tetradymite-type Bi2Te2Se (space group R-3m, rhombohedral) | r2SCAN+rVV10 | vibrational entropy (50 K): 51.0 J/(mol K) | vibrational entropy (100 K): 115.5 J/(mol K) | vibrational entropy (200 K): 195.0 J/(mol K) | vibrational entropy (298 K): 243.5 J/(mol K) | vibrational entropy (600 K): 330.0 J/(mol K) | vibrational entropy (1000 K): 393.5 J/(mol K)
Ag6ZnGa5 intermetallic (space group C2/m, monoclinic) | r²SCAN | energy above hull: 64 meV/atom | cohesive energy: 2.70 eV/atom | states at Fermi level: 0.31 per eV per atom | unenhanced Sommerfeld coefficient: 8.8 mJ/(mol K²) | density: 8.72 g/cm³
YMgRh2 intermetallic (space group P4/mmm, tetragonal) | r²SCAN | energy above hull: 22 meV/atom | cohesive energy: 4.86 eV/atom | states at Fermi level: 0.34 per eV per atom | unenhanced Sommerfeld coefficient: 3.24 mJ/(mol K²) | density: 7.64 g/cm³
Ca2CdOsO6 (space group R3) | r²SCAN | energy above hull: 22 meV/atom | cohesive energy: 5.09 eV/atom | states at Fermi level: 0.32 per eV per atom | unenhanced Sommerfeld coefficient: 7.4 mJ/(mol K²) | density: 6.11 g/cm³ | formation energy with spin-orbit coupling: -2.056 eV/atom
ScRh5Al4 intermetallic (space group P4/mmm, tetragonal) | r²SCAN | energy above hull: 36 meV/atom | cohesive energy: 5.69 eV/atom | states at Fermi level: 0.28 per eV per atom | unenhanced Sommerfeld coefficient: 6.5 mJ/(mol K²) | density: 8.00 g/cm³
La2Ni4PdSb3 (lanthanum nickel palladium antimonide) (space group P-4m2, tetragonal) | r²SCAN | energy above hull: 45 meV/atom | cohesive energy: 4.53 eV/atom | states at Fermi level: 0.63 per eV per atom | unenhanced Sommerfeld coefficient: 15.0 mJ/(mol K²) | density: 8.42 g/cm³ | formation energy with spin-orbit coupling: -0.704 eV/atom
Ag3Ni2O4 (silver nickel oxide) (space group P6_3/mmc, hexagonal) | r2SCAN+U | energy above hull: 20 meV/atom | states at Fermi level: 0.39 per eV per atom | unenhanced Sommerfeld coefficient: 8.28 mJ/(mol K²) | density: 7.95 g/cm³
Al3BP4 (space group P-4m2, tetragonal) | GGA-PBEsol | lowest optical phonon at the zone centre (negative if imaginary): 104.9 cm⁻¹ | mean linear thermal expansion coefficient at 300 K: 3.188 10⁻⁶/K | mean Grüneisen parameter at 300 K: 0.515 | heat capacity at constant pressure at 300 K: 158.88 J/(mol K) | entropy at 298.15 K: 153.76 J/(mol K)
CoNi4Rh4 intermetallic (space group I4/mmm, tetragonal) | r²SCAN | energy above hull: 22 meV/atom | cohesive energy: 5.00 eV/atom | states at Fermi level: 1.04 per eV per atom | unenhanced Sommerfeld coefficient: 22.14 mJ/(mol K²) | density: 10.64 g/cm³
RuB26N27 (space group Cm, monoclinic) | a learned potential, harmonic, on a structure that the potential relaxed and DFT didn't | ratio of the lowest phonon gap's upper edge to its lower (1 if there is no gap) by a learned potential: 1.01 | zero-point energy by a learned potential: 153.0 meV per atom | vibrational entropy at 298 K by a learned potential: 405 J/(mol K)
CaRh2Zn3 (space group P6/mmm) | r²SCAN | energy above hull: 0.0 meV/atom | cohesive energy: 3.43 eV/atom | states at Fermi level: 0.29 per eV per atom | unenhanced Sommerfeld coefficient: 4.02 mJ/(mol K²) | density: 7.24 g/cm³
orthorhombic SmVO3 | PBEsol+DMFT | electronic heat capacity coefficient γ: 40.430 mJ/(mol K²)
Sr4OF6 (space group P4_2/nmc, tetragonal) | r²SCAN | vibrational entropy (50 K): 22 J/(mol K) | vibrational entropy (100 K): 85 J/(mol K) | vibrational entropy (200 K): 211 J/(mol K) | vibrational entropy (298 K): 305 J/(mol K) | vibrational entropy (600 K): 486 J/(mol K) | vibrational entropy (1000 K): 624 J/(mol K)
Mg8Pt4B (magnesium platinum boride) (space group Fd-3m, cubic) | r²SCAN | volume at 300 K: 17.86 Å³/atom | density at 300 K: 7.05 g/cm³ | static bulk modulus: 93 GPa | bulk modulus at 0 K: 91 GPa | bulk modulus at 300 K: 89 GPa | heat capacity at constant pressure at 300 K: 302 J/(mol K)
K2Cd2PuTe4 (potassium cadmium plutonium telluride) (space group C2/m, monoclinic) | r2SCAN+rVV10 | energy above hull: 67 meV/atom | cohesive energy: 3.01 eV/atom | states at Fermi level: 0.29 per eV per atom | unenhanced Sommerfeld coefficient: 6.21 mJ/(mol K²) | density: 5.69 g/cm³ | formation energy with spin-orbit coupling: -0.951 eV/atom
FeNi9Ge2 (iron nickel germanide) (space group P4/mmm, tetragonal) | r²SCAN | energy above hull: 12 meV/atom | cohesive energy: 4.72 eV/atom | states at Fermi level: 0.44 per eV per atom | unenhanced Sommerfeld coefficient: 12.5 mJ/(mol K²) | density: 9.18 g/cm³
Y3RuAu2 intermetallic (space group P4/mmm, tetragonal) | r²SCAN | energy above hull: 19 meV/atom | cohesive energy: 5.00 eV/atom | states at Fermi level: 0.56 per eV per atom | unenhanced Sommerfeld coefficient: 7.98 mJ/(mol K²) | density: 9.65 g/cm³ | formation energy with spin-orbit coupling: -0.763 eV/atom
CuV2(PO4)3 (space group C2) | r2SCAN+U | energy above hull: 24 meV/atom | states at Fermi level: 0.23 per eV per atom | unenhanced Sommerfeld coefficient: 9.7 mJ/(mol K²) | density: 3.48 g/cm³
CuCoS4 (space group P2/m) | r²SCAN | energy above hull: 44 meV/atom | cohesive energy: 3.71 eV/atom | states at Fermi level: 0.40 per eV per atom | unenhanced Sommerfeld coefficient: 5.64 mJ/(mol K²) | density: 4.50 g/cm³
OsPdBi intermetallic (space group F-43m, cubic) | PBEsol+DMFT | electronic heat capacity coefficient γ: 4.422 mJ/(mol K²)
Sr3Mg7Ag2 intermetallic (space group R-3m, rhombohedral) | r²SCAN | energy above hull: 28 meV/atom | cohesive energy: 2.06 eV/atom | states at Fermi level: 0.65 per eV per atom | unenhanced Sommerfeld coefficient: 18.4 mJ/(mol K²) | density: 3.22 g/cm³
VCoGe (space group Pnma) | r²SCAN | energy above hull: 97 meV/atom | cohesive energy: 4.70 eV/atom | states at Fermi level: 0.25 per eV per atom | unenhanced Sommerfeld coefficient: 1.77 mJ/(mol K²) | density: 7.79 g/cm³
Ni3Cu intermetallic (space group Cmmm, orthorhombic) | r²SCAN | energy above hull: 97 meV/atom | cohesive energy: 4.37 eV/atom | states at Fermi level: 0.97 per eV per atom | unenhanced Sommerfeld coefficient: 9.12 mJ/(mol K²) | density: 9.21 g/cm³
Mg8CuZn4 intermetallic (space group I4/m, tetragonal) | r²SCAN | energy above hull: 90 meV/atom | cohesive energy: 1.83 eV/atom | states at Fermi level: 0.33 per eV per atom | unenhanced Sommerfeld coefficient: 10.0 mJ/(mol K²) | density: 3.55 g/cm³